Q: What does HSE give for MnIn2Cl2F2 (C2/m)?
A: The computed least direct gap is 3.07 eV.

Task: estimate the r²SCAN result for Ti₃FeN (Cmcm, orthorhombic).
Answer: resistivity times mean free path along worst axis 79.8 ×10⁻¹⁶ Ω m²

Task: estimate the r²SCAN result for Li2YPuS4 (P2/m).
Answer: sizes of spin moments (with spin-orbit coupling, Pu) 4.51 μB and net spin moment (with spin-orbit coupling) 4.84 μB per formula unit

Task: estimate the HSE result for Ti₃Co₄Pt (R-3m, rhombohedral).
Answer: bulk modulus 223 GPa

Task: estimate the r²SCAN shifted to the HSE06 gap result for LaSe₂F (Cm, monoclinic).
Answer: computed onset above band gap 0.83 eV, onset of direct absorption at 10 per μm 2.86 eV, direct absorption at 589 nm 2.6 per μm and efficiency of an ideal solar cell 0.5 μm thick by direct absorption 16.5 %

Q: What does r²SCAN+rVV10 give for the (001) surface of BiIn2GaS6 (P21/m) (ending in S over S and Bi)?
A: The empty surface states below conduction bottom is 0.34 eV and the tensile surface stress averaged over directions is 0.9 N/m.

Task: estimate the r²SCAN result for BaPtSn2 (R-3m).
Answer: plasma frequency 4.24 eV, rms Fermi velocity 7.49 ×10⁵ m/s, resistivity times mean free path 20.9 ×10⁻¹⁶ Ω m², lowest plasma frequency 2.98 eV, highest plasma frequency 4.75 eV and resistivity times mean free path along best axis 16.9 ×10⁻¹⁶ Ω m²

Task: estimate the rev-vdW-DF2 result for Sb2O3 (P21/m) (at 8 GPa) (remark: doubtful).
Answer: hole mass (harmonic mean over directions) 2.098 m_e

Q: What does r²SCAN+rVV10 give for Hf-La-Si-Al-O glass (cation ratio Hf:La:Si:Al = 58:23:14:5) (remark: a learned potential made the glass; this method failed its lab check; its conductivities tend to be low)?
A: The Allen-Feldman thermal conductivity (600 K) is 0.832 W/(m K).

Task: estimate the r²SCAN + SOC result for holes in the valence band of barium iodide (BaI₂) (P-62m, hexagonal).
Answer: Seebeck coefficient at 600 K (doping 1e+18 per cm³) 689 μV/K, Seebeck coefficient at 600 K (doping 1e+19 per cm³) 491 μV/K, Seebeck coefficient at 600 K (doping 1e+20 per cm³) 294 μV/K and Seebeck coefficient at 600 K (doping 1e+21 per cm³) 107 μV/K

Q: What does r²SCAN+rVV10 give for Rb2TiSe2S (P-1)?
A: The bulk over shear modulus is 2.32, the longitudinal sound speed is 2.89 km/s, the transverse sound speed is 1.51 km/s, the mean sound speed is 1.69 km/s, the Debye temperature is 157 K and the minimum lattice thermal conductivity is 0.32 W/(m K).

Task: estimate the r²SCAN+rVV10 result for ordered Sr₀.₂₅Ca₀.₇₅Te (Cmmm, orthorhombic) (evaluated at temperature T = 300 K).
Answer: median free path (heat carriers) 50 nm, median speed (heat carriers) 2.0 km/s and median lifetime (heat carriers) 23 ps

Q: What does r²SCAN with HSE06 band edges give for an O self-interstitial (Oᵢ) in HT-clinoenstatite magnesium metasilicate (Δμ at the growth limit of lowest defect ΔH_f)?
A: The formation energy with Fermi level at valence band top (charge +1) is 2.12 eV, the formation energy with Fermi level at valence band top (charge 0) is 3.27 eV, the formation energy with Fermi level at valence band top (charge -1) is 6.03 eV and the formation energy with Fermi level at valence band top (charge -2) is 9.14 eV.

Q: What does r²SCAN give for Sr₂PtAu₂ (C2/m, monoclinic)?
A: The permittivity at 633 nm (ε1) is 3.6 and the permittivity at 633 nm (ε2) is 11.

Task: estimate the r²SCAN shifted to the HSE06 gap result for indium oxyhydroxide (InO(OH)) (Pmn2₁, orthorhombic).
Answer: refractive index at 589 nm (along a) 1.93, refractive index at 589 nm (along b) 1.92 and refractive index at 589 nm (along c) 1.93

Task: estimate the HSE result for Li₃YSc₂S₃Te₃ (P31m, trigonal) (+1.6% biaxial (10-10) strain at constant perpendicular cell length).
Answer: lowest optical phonon at the zone centre (negative if imaginary) 68.91 cm⁻¹